DFT results

HSE06+D3 gives tetragonal Cd$_3$ZnS$_4$ (I-42m, No. 121) a computed band gap of 2.42 eV.

HSE06+D3 gives monoclinic LaBi$_2$Te$_2$I$_5$ (Pm, No. 6) a computed band gap of 1.74 eV.

PBE predicts that trigonal RhCuAl$_2$ (P3m1, No. 156) (on the lattice of AgCuAl2) has a computed band gap of 0.00 eV.

HSE06 gives NaBeN (P-6m2) a computed band gap of 2.15 eV.